Computed values

Within r²SCAN, LuCuSn (P63mc) is found to have a total spin moment of 0.00 μB/formula unit. Within r²SCAN+rVV10, LiBa2O2Br (P3m1) is found to have a total spin moment of 0.00 μB/formula unit. Within HSE, WPt<sub>2</sub>Co intermetallic (#65) (remark: another spin order may be lower) is found to have a total spin moment of 2.40 μB/formula unit. Within GGA-PBE, the strontium calcium iron hydride SrCaFeH<sub>6</sub> (#216) is found to have a total spin moment of 0.00 μB/formula unit. As<sub>7</sub>Au<sub>8</sub>BiO<sub>32</sub> (#5) was studied in r²SCAN, where its total spin moment equals 0.00 μB/formula unit. the silver bismuth niobium oxide AgBi<sub>5</sub>Nb<sub>4</sub>O<sub>18</sub> (#8) was studied in HSE, where its total spin moment equals 0.00 μB/formula unit. BaNiS2 (P4/nmm) was studied in GGA-PBE, where its total spin moment equals 0.00 μB/formula unit. Within GGA-PBE, AsBrV (#65) is found to have a total spin moment of 0.00 μB/formula unit. Within HSE, CaTaO2N (I212121) is found to have a total spin moment of 0.00 μB/formula unit. Zr<sub>2</sub>Mn<sub>5</sub>Sn<sub>3</sub> intermetallic (#160) was studied in r²SCAN, where its total spin moment equals 16.65 μB/formula unit. Within r²SCAN, the cadmium zinc oxide CdZn<sub>2</sub>O<sub>3</sub> (#36) is found to have a total spin moment of 0.00 μB/formula unit. Zr2Fe2Sn (P4/mbm) was studied in r²SCAN, where its total spin moment equals 3.63 μB/formula unit. AuIrNi<sub>4</sub>TaTe<sub>2</sub> (#12) was studied in r²SCAN, where its total spin moment equals 0.00 μB/formula unit. Within AM05, Cr<sub>2</sub>GaC (chromium gallium carbide) (#194) is found to have a total spin moment of 0.00 μB/formula unit. Within r²SCAN, Cu<sub>3</sub>In intermetallic (#194) is found to have a total spin moment of 0.00 μB/formula unit. BaInO<sub>6</sub>SbSr (#216) was studied in r²SCAN, where its total spin moment equals 0.00 μB/formula unit.